First-principles data

Calculations on Ag₄Al₃La (space group R3̄m) with vdW-DF-C09 yield a density of states within about 0.2 eV of the Fermi level of 0.385 states/eV per atom.
With r2SCAN+rVV10, we obtain for cubic TaC(100)/TiSi₂(111) [Fddd] a work of separation of 1.57 J/m², a shortest distance across of 1.84 Å and a contact potential of -0.907 eV.
With r2SCAN+SOC, we obtain for Mg₆SnZn (space group Amm2) a volume of 21 Å³ per atom.
Calculations on Al₃CoIrNiZr₃ (space group P6̄) with r2SCAN meta-GGA yield a lattice constant a of 7.005 Å, a lattice constant c of 3.432 Å, a density of 7.565 g/cm³, a mean distance to the nearest neighbour of 2.568 Å, a shortest distance from Zr to its first shell of neighbours of 2.671 Å and a longest distance from Zr to its first shell of neighbours of 3.069 Å.
With r2SCAN meta-GGA, we obtain for La₂NiSn₄ (space group Amm2) a volume of 26 Å³ per atom.
Calculations on hexagonal BaAg₅(112̄1)/hexagonal GaN(112̄0) with r2SCAN+rVV10 (remark: this method failed a lab check: work of separation) yield a work of separation of 1.35 J/m².
Calculations on C15 LaRu2 (space group Fd-3m) with r2SCAN meta-GGA yield a formation energy of -0.1 eV per atom.
With DFT-LDA, we obtain for ordered ZnSe₀.₅Te₀.₅ (space group Pmn2₁) (remark: doubtful) a hole mass (harmonic mean over directions) of 0.172 m_e.